CaPbF₆ (R-3); r2SCAN+rVV10; volume of the unit cell (hexagonal axes) 293.3 Å³; number of atoms in the cell 24